Computed values

## NiSn (space group No. 55)
r²SCAN results
imaginary part of the dielectric constant due to interband transitions at 3 eV: 12
imaginary part of the dielectric constant due to interband transitions at 5 eV: 12

## Sc5TiPd6 (space group No. 71)
r²SCAN results
imaginary part of the dielectric constant due to interband transitions at 3 eV: 6.0
imaginary part of the dielectric constant due to interband transitions at 5 eV: 13

## Sc3Ni2Zn3 (space group No. 189)
r²SCAN results
imaginary part of the dielectric constant due to interband transitions at 3 eV: 12
imaginary part of the dielectric constant due to interband transitions at 5 eV: 5.7

## Sc2NiGa8 (space group No. 123)
r²SCAN results
imaginary part of the dielectric constant due to interband transitions at 3 eV: 17
imaginary part of the dielectric constant due to interband transitions at 5 eV: 8.2

## MnAlGe (space group Cm)
r²SCAN results
imaginary part of the dielectric constant due to interband transitions at 3 eV: 25
imaginary part of the dielectric constant due to interband transitions at 5 eV: 13

## AgAu12Al6 (space group R-3)
r²SCAN results
imaginary part of the dielectric constant due to interband transitions at 3 eV: 8.8
imaginary part of the dielectric constant due to interband transitions at 5 eV: 5.0

## Ba2Rh3PtSb4 (space group No. 115)
r²SCAN results
imaginary part of the dielectric constant due to interband transitions at 0.5 eV: 54
imaginary part of the dielectric constant due to interband transitions at 0.75 eV: 39
imaginary part of the dielectric constant due to interband transitions at 1 eV: 30
imaginary part of the dielectric constant due to interband transitions at 1.25 eV: 22
imaginary part of the dielectric constant due to interband transitions at 1.5 eV: 12
imaginary part of the dielectric constant due to interband transitions at 2 eV: 10

## CaAl2 (space group P63/mmc)
r²SCAN results
imaginary part of the dielectric constant due to interband transitions at 0.5 eV: 5.2
imaginary part of the dielectric constant due to interband transitions at 0.75 eV: 1.2
imaginary part of the dielectric constant due to interband transitions at 1 eV: 5.5
imaginary part of the dielectric constant due to interband transitions at 1.25 eV: 17
imaginary part of the dielectric constant due to interband transitions at 1.5 eV: 56
imaginary part of the dielectric constant due to interband transitions at 2 eV: 30

## Heusler Co2MnGa
r²SCAN results
imaginary part of the dielectric constant due to interband transitions at 3 eV: 33
imaginary part of the dielectric constant due to interband transitions at 5 eV: 6.9

## ZnIn2 (space group No. 225)
r²SCAN results
imaginary part of the dielectric constant due to interband transitions at 0.5 eV: 20
imaginary part of the dielectric constant due to interband transitions at 0.75 eV: 16
imaginary part of the dielectric constant due to interband transitions at 1 eV: 23
imaginary part of the dielectric constant due to interband transitions at 1.25 eV: 62
imaginary part of the dielectric constant due to interband transitions at 1.5 eV: 71
imaginary part of the dielectric constant due to interband transitions at 2 eV: 17

## Rh5Sn (space group No. 12)
r²SCAN results
imaginary part of the dielectric constant due to interband transitions at 3 eV: 14
imaginary part of the dielectric constant due to interband transitions at 5 eV: 6.0

## Cr3AlC (space group No. 221)
r²SCAN results
imaginary part of the dielectric constant due to interband transitions at 0.5 eV: 5.5
imaginary part of the dielectric constant due to interband transitions at 0.75 eV: 18
imaginary part of the dielectric constant due to interband transitions at 1 eV: 13
imaginary part of the dielectric constant due to interband transitions at 1.25 eV: 9.2
imaginary part of the dielectric constant due to interband transitions at 1.5 eV: 22
imaginary part of the dielectric constant due to interband transitions at 2 eV: 20

## Mg2NbB6 (space group P6/mmm)
r²SCAN results
imaginary part of the dielectric constant due to interband transitions at 0.5 eV: 40
imaginary part of the dielectric constant due to interband transitions at 0.75 eV: 9.4
imaginary part of the dielectric constant due to interband transitions at 1 eV: 3.5
imaginary part of the dielectric constant due to interband transitions at 1.25 eV: 1.7
imaginary part of the dielectric constant due to interband transitions at 1.5 eV: 1.5
imaginary part of the dielectric constant due to interband transitions at 2 eV: 3.9

## SrMgZn (space group P21/c)
r²SCAN results
imaginary part of the dielectric constant due to interband transitions at 3 eV: 5.0
imaginary part of the dielectric constant due to interband transitions at 5 eV: 2.6

## MnFeN2 (space group No. 122)
r²SCAN results
imaginary part of the dielectric constant due to interband transitions at 0.5 eV: 53
imaginary part of the dielectric constant due to interband transitions at 0.75 eV: 26
imaginary part of the dielectric constant due to interband transitions at 1 eV: 21
imaginary part of the dielectric constant due to interband transitions at 1.25 eV: 15
imaginary part of the dielectric constant due to interband transitions at 1.5 eV: 12
imaginary part of the dielectric constant due to interband transitions at 2 eV: 14

## Dy3SnC (space group No. 221)
r²SCAN results
imaginary part of the dielectric constant due to interband transitions at 0.5 eV: 0.04
imaginary part of the dielectric constant due to interband transitions at 0.75 eV: 2.0
imaginary part of the dielectric constant due to interband transitions at 1 eV: 8.5
imaginary part of the dielectric constant due to interband transitions at 1.25 eV: 17
imaginary part of the dielectric constant due to interband transitions at 1.5 eV: 18
imaginary part of the dielectric constant due to interband transitions at 2 eV: 19

## L10 silver antimony telluride
r2SCAN+rVV10 results
imaginary part of the dielectric constant due to interband transitions at 3 eV: 4.4
imaginary part of the dielectric constant due to interband transitions at 5 eV: 4.3

## YPdSn3 (space group No. 107)
r²SCAN results
imaginary part of the dielectric constant due to interband transitions at 0.5 eV: 58
imaginary part of the dielectric constant due to interband transitions at 0.75 eV: 45
imaginary part of the dielectric constant due to interband transitions at 1 eV: 40
imaginary part of the dielectric constant due to interband transitions at 1.25 eV: 38
imaginary part of the dielectric constant due to interband transitions at 1.5 eV: 36
imaginary part of the dielectric constant due to interband transitions at 2 eV: 32

## Sc3Au2Ga (space group P4/mmm)
r²SCAN results
imaginary part of the dielectric constant due to interband transitions at 0.5 eV: 55
imaginary part of the dielectric constant due to interband transitions at 0.75 eV: 42
imaginary part of the dielectric constant due to interband transitions at 1 eV: 27
imaginary part of the dielectric constant due to interband transitions at 1.25 eV: 22
imaginary part of the dielectric constant due to interband transitions at 1.5 eV: 18
imaginary part of the dielectric constant due to interband transitions at 2 eV: 14

## Au3Cd (space group No. 139)
r²SCAN results
imaginary part of the dielectric constant due to interband transitions at 3 eV: 7.9
imaginary part of the dielectric constant due to interband transitions at 5 eV: 3.9

## NdZn2 (space group No. 74)
r²SCAN results
imaginary part of the dielectric constant due to interband transitions at 3 eV: 11
imaginary part of the dielectric constant due to interband transitions at 5 eV: 7.3

## ZrNiRhAu (space group No. 47)
r²SCAN results
imaginary part of the dielectric constant due to interband transitions at 3 eV: 30
imaginary part of the dielectric constant due to interband transitions at 5 eV: 6.8

## LaY2In2 (space group Cmcm)
r²SCAN results
imaginary part of the dielectric constant due to interband transitions at 0.5 eV: 41
imaginary part of the dielectric constant due to interband transitions at 0.75 eV: 29
imaginary part of the dielectric constant due to interband transitions at 1 eV: 40
imaginary part of the dielectric constant due to interband transitions at 1.25 eV: 38
imaginary part of the dielectric constant due to interband transitions at 1.5 eV: 34
imaginary part of the dielectric constant due to interband transitions at 2 eV: 22

## Hf2Al4C5 (space group No. 166)
r²SCAN results
imaginary part of the dielectric constant due to interband transitions at 0.5 eV: 8.6
imaginary part of the dielectric constant due to interband transitions at 0.75 eV: 3.2
imaginary part of the dielectric constant due to interband transitions at 1 eV: 4.0
imaginary part of the dielectric constant due to interband transitions at 1.25 eV: 6.4
imaginary part of the dielectric constant due to interband transitions at 1.5 eV: 9.5
imaginary part of the dielectric constant due to interband transitions at 2 eV: 13

## Sn2TaNbTe4 (space group No. 187)
r2SCAN+rVV10 results
imaginary part of the dielectric constant due to interband transitions at 0.5 eV: 45
imaginary part of the dielectric constant due to interband transitions at 0.75 eV: 22
imaginary part of the dielectric constant due to interband transitions at 1 eV: 11
imaginary part of the dielectric constant due to interband transitions at 1.25 eV: 8.7
imaginary part of the dielectric constant due to interband transitions at 1.5 eV: 10
imaginary part of the dielectric constant due to interband transitions at 2 eV: 14

## Sc2Pd9Pt (space group P4/mmm)
r²SCAN results
imaginary part of the dielectric constant due to interband transitions at 0.5 eV: 73
imaginary part of the dielectric constant due to interband transitions at 0.75 eV: 58
imaginary part of the dielectric constant due to interband transitions at 1 eV: 51
imaginary part of the dielectric constant due to interband transitions at 1.25 eV: 34
imaginary part of the dielectric constant due to interband transitions at 1.5 eV: 27
imaginary part of the dielectric constant due to interband transitions at 2 eV: 17

## Ba2NiIrIn4 (space group No. 38)
r²SCAN results
imaginary part of the dielectric constant due to interband transitions at 0.5 eV: 61
imaginary part of the dielectric constant due to interband transitions at 0.75 eV: 44
imaginary part of the dielectric constant due to interband transitions at 1 eV: 31
imaginary part of the dielectric constant due to interband transitions at 1.25 eV: 25
imaginary part of the dielectric constant due to interband transitions at 1.5 eV: 21
imaginary part of the dielectric constant due to interband transitions at 2 eV: 12

## LaAg2Zn4 (space group No. 139)
r²SCAN results
imaginary part of the dielectric constant due to interband transitions at 3 eV: 9.4
imaginary part of the dielectric constant due to interband transitions at 5 eV: 5.3

## Sr2IrAuC (space group No. 123)
r²SCAN results
imaginary part of the dielectric constant due to interband transitions at 3 eV: 5.9
imaginary part of the dielectric constant due to interband transitions at 5 eV: 3.6

## Sc2ZnGe2 (space group P4/mbm)
r²SCAN results
imaginary part of the dielectric constant due to interband transitions at 0.5 eV: 35
imaginary part of the dielectric constant due to interband transitions at 0.75 eV: 29
imaginary part of the dielectric constant due to interband transitions at 1 eV: 27
imaginary part of the dielectric constant due to interband transitions at 1.25 eV: 21
imaginary part of the dielectric constant due to interband transitions at 1.5 eV: 18
imaginary part of the dielectric constant due to interband transitions at 2 eV: 18

## Y3ScSe4 (space group Cmmm)
r²SCAN results
imaginary part of the dielectric constant due to interband transitions at 0.5 eV: 7.9
imaginary part of the dielectric constant due to interband transitions at 0.75 eV: 3.9
imaginary part of the dielectric constant due to interband transitions at 1 eV: 3.1
imaginary part of the dielectric constant due to interband transitions at 1.25 eV: 2.6
imaginary part of the dielectric constant due to interband transitions at 1.5 eV: 2.3
imaginary part of the dielectric constant due to interband transitions at 2 eV: 1.8

## CaFe4As3 (space group Pnma)
r²SCAN results
imaginary part of the dielectric constant due to interband transitions at 3 eV: 9.1
imaginary part of the dielectric constant due to interband transitions at 5 eV: 8.1